DFT results

Task: estimate the r2SCAN + SOC result for CaAg2V4O12 (space group P4/nbm) (remark: The holes are so heavy that they may hop rather than move in bands, which the calculation assumes).
Answer: undoped conductivity over relaxation time (c, 900 K) 2.4e-05 ×10¹⁸ per Ω m s